AlCu2LaO4 (space group C2/m, #12)
functional: SevenNet-l3i5+D3(BJ) (machine-learned potential)
conventional cell volume: 217.6 Å³
number of formula units Z: 2

SnRhMgLi (space group F-43m, #216)
functional: r2SCAN
conventional cell volume (Z = 4): 258.7 Å³